DFT results

In3AlAs3Sb in Pmm2, at 0.5 GPa; HSE06 (remark: without LO-TO splitting); highest zone-center phonon frequency: 343 cm-1
wurtzite ZnSe in P6$_3$mc, Co-for-Zn substitution; r2SCAN with HSE06 band edges; zero phonon line (hole capture at charge -1): 2.18 eV; relaxation energy (hole capture at charge -1): 0.20 eV; mean phonon energy (hole capture at charge -1): 21 meV; lower bound on the Huang Rhys factor (hole capture at charge -1): 9.5; classical barrier to nonradiative capture (hole capture at charge -1): 4.98 eV; emission peak if radiative (hole capture at charge -1): 1.99 eV
ordered Ca$_2$Si$_{0.5}$Ge$_{0.5}$O$_4$ in F222; r²SCAN; volume: 14 Å³/atom
Sc12Co6Zn in Im-3; r²SCAN; shear modulus: 32.3 GPa; Young's modulus: 84.4 GPa; Poisson ratio: 0.31; density: 4.46 g/cm³; hydrostatic bulk modulus: 72.6 GPa; universal anisotropy index: 0.26
K2HAsO4·6H2O in Cc; r²SCAN; electron Frohlich coupling: 3.92; electron polaron binding: 189 meV; electron polaron mass: 1.4 m_e; mean longitudinal polar phonon: 46 meV
MnPS$_3$ in C2/m; LAK; volume: 22 Å³/atom
In$_5$AlN$_3$P$_3$ in P3m1; HSE06; volume: 19 Å³/atom
SbAuF6 in R-3; MACE-MPA-0 (machine-learned potential); elastic constant C11: 8.54 GPa; elastic constant C12: 12.41 GPa; elastic constant C13: 11.81 GPa; elastic constant C33: 17.29 GPa; elastic constant C44: -7.89 GPa